At the PBEsol level, Co3Ni5 [Cmmm] shows a volume of the unit cell (16 atoms) of 166.3 Å³.
At the BEEF-vdW level, Ag3InGa2Te6 [C2] shows a unit-cell volume (Z = 2) of 809.8 Å³.
According to r2SCAN, CoGaAl2 [Cm] has a unit cell volume of 457.6 Å³ and a number of atoms in the cell of 32.
According to PBEsol, Ga2B2N3P [Amm2] has a cell volume of 161.6 Å³ and a number of formula units Z of 2.